Q: What does r2SCAN+rVV10 give for KGe$_2$N$_3$ in Cmc2$_1$, orthorhombic?
A: The largest acousto-optic figure of merit for longitudinal sound is 5.61 10⁻¹⁵ s³/kg, the largest Brillouin figure n⁷p²/ρv is 99.0 10⁻⁹ m² s/kg, the change of the mean refractive index with pressure is -5.74 10⁻³ per GPa and the largest stress-optic coefficient is 7.16 per TPa.